Simulation summary

Crystal  Symmetry  Method  G [GPa]  E [GPa]  Poisson's coefficient ν  Density ρ [g cm⁻³]  Bulk modulus −V(∂P/∂V) [GPa]  Universal anisotropy index A^U
La2RuGa2  C2/m  r²SCAN  26.6  70.5  0.32  7.40  66.1  1.0